r2SCAN+U run on Fe3(PO4)2(OH)2 in P21/c finished: rms displacement along one axis at 298 K (Fe) = 0.076 Å, rms displacement along one axis at 298 K (H) = 0.150 Å, rms displacement along one axis at 298 K (P) = 0.067 Å, rms displacement along one axis at 298 K (O) = 0.096 Å
DFT (r2SCAN) run on CaAu8In3 in R3m finished: mean Bader charge (Ca) = 1.48 e, mean Bader charge (Au) = -0.38 e, mean Bader charge (In) = 0.53 e
r2SCAN, from the optical spectrum run on rock-salt YTe in Fm-3m finished: plasma energy of the free electrons = 5.86 eV
HSE06+SOC run on In0.75Al0.25P–ZnS0.4375Te0.5625 heterointerface, coherently strained to (110)-oriented InP finished: hole barrier from the first layer into the second = -0.121 eV, calculated first layer's gap = 1.668 eV, calculated second layer's gap = 1.800 eV
DFT (r2SCAN) run on ordered Y3AsTe0.5S1.5 in C2/m (remark: metallic, and in good metals electrons carry most of the heat) finished: bulk over shear modulus = 1.60, longitudinal sound speed = 5.40 km/s, transverse sound speed = 3.15 km/s, mean sound speed = 3.50 km/s, Debye temperature = 363 K, minimum lattice thermal conductivity = 0.79 W/(m K)
DFT (r2SCAN) run on Sr2Mn3As2O2 in I4/mmm finished: quadrupole coupling size (As) = 2.95 MHz, highest NQR line (As) = 1.48 MHz, field gradient Vzz (O) = 4.51 ×10²¹ V/m², field gradient's asymmetry (O) = 0.66, quadrupole coupling size (O) = 2.79 MHz, highest NQR line (O) = 0.782 MHz
perturbation theory (r2SCAN) run on CdAg2GeS4 in Pna2_1 finished: electronic permittivity, as AMSET was given it = 6.3
DFT (r2SCAN) run on Sn4In3Mg in P4/mmm finished: states at the Fermi level = 0.44 per eV per atom
DFT (r2SCAN) run on ordered CaZr0.5Ti0.5O3 in P2_1/c, calculated at 300 K finished: frequency below which heat is carried in 100 nm grains (50%) = 100 cm-1, frequency below which heat is carried in 100 nm grains (90%) = 297 cm-1
DFT (r2SCAN) run on low clinoenstatite MgSiO3, electron self-trapping finished: trapping energy = 0.41 eV, level below conduction band = 3.29 eV, distortion energy = 2.88 eV, hopping barrier = 0.41 eV
hybrid DFT (HSE06) run on NaLi2N2H3 in Pm finished: calculated band gap = 2.50 eV
r2SCAN with HSE06 band edges run on BaSiF6 in R-3m, fluorine self-interstitial finished: transition level above valence band (+1/0) = 1.13 eV, transition level below conduction band (+1/0) = 9.03 eV, transition level above valence band (0/-1) = 3.54 eV, transition level below conduction band (0/-1) = 6.62 eV
DFT (r2SCAN) run on Hf3MoC4 in R-3m finished: shear modulus = 202 GPa, Young's modulus = 485 GPa, Poisson ratio = 0.20, density = 11.9 g/cm³, hydrostatic bulk modulus = 271 GPa, universal anisotropy index = 0.04
DFT (r2SCAN) run on Zn2Pd4Sr3 in C2/m finished: states at the Fermi level = 0.33 per eV per atom
DFT (PBE) run on BeAl6O10 in P21/c finished: calculated least direct gap = 5.20 eV
DFT (r2SCAN) run on LiBi2PaO6 in P21/c finished: mean Bader basin volume (Li) = 3.8 Å³, mean Bader basin volume (Bi) = 20.7 Å³, mean Bader basin volume (Pa) = 16.0 Å³, mean Bader basin volume (O) = 16.1 Å³
DFT (r2SCAN) run on Ag2InAl in Pmm2 (remark: metallic, and in good metals electrons carry most of the heat) finished: bulk over shear modulus = 3.05, longitudinal sound speed = 3.86 km/s, transverse sound speed = 1.84 km/s, mean sound speed = 2.07 km/s, Debye temperature = 233 K, minimum lattice thermal conductivity = 0.60 W/(m K)
r2SCAN+U run on CrSnP2O8 in P2_1/m finished: elastic constant (C44) = 39.8 GPa, elastic constant (C55) = 41.1 GPa, elastic constant (C66) = 19.5 GPa, elastic constant (C15) = -2.3 GPa, elastic constant (C25) = -1.9 GPa, elastic constant (C35) = 17.9 GPa
r2SCAN+rVV10 with HSE06 band edges run on P-3m1 Ba3MgNb2O9 (10-12) on an I-42d CuInS2 (101) substrate finished: valence offset (film less substrate) = -2.33 eV, conduction offset (film less substrate) = 0.737 eV
r2SCAN+SOC run on TiSrN2 in P4/nmm, n-type conduction (remark: The undoped crystal's own electrons and holes change the coefficient by 10 μV/K or more up to 10¹⁸ per cm³ at 900 K, and the second set's often at heavier doping and lower temperature too. Those values hang on the gap, and on giving electrons and holes the same relaxation time. r2SCAN usually makes a gap too narrow. HSE06 gives these bands a gap of 1.94 eV) finished: Seebeck coefficient at 900 K (doping 1e+18 per cm³) = -549 μV/K, Seebeck coefficient at 900 K (doping 1e+19 per cm³) = -362 μV/K, Seebeck coefficient at 900 K (doping 1e+20 per cm³) = -167 μV/K
DFT (r2SCAN) run on InZnAu14 in P4/mmm, palladium-on-gold substitution (site 2 of 5), substituted fraction x = 1/28 finished: lattice constant a = 5.861 Å, lattice constant c = 8.116 Å, mean distance from the doped site to its 12 nearest neighbours = 2.910 Å, change in volume per atom = -0.539 %
DFT (r2SCAN) run on Al4CO4 in Cmc2_1, calculated at 300 K finished: median free path (heat carriers) = 200 nm, median speed (heat carriers) = 4.6 km/s, median lifetime (heat carriers) = 41 ps
DFT (r2SCAN) run on G-phase Co16Hf6Si7 (100) surface, terminated by 4 Co over 4 Co and Hf finished: work function = 4.37 eV
r2SCAN on a learned potential's paths run on Ru7Mo in P-6m2, ruthenium vacancy hopping, path: the easiest finished: migration barrier = 2.13 eV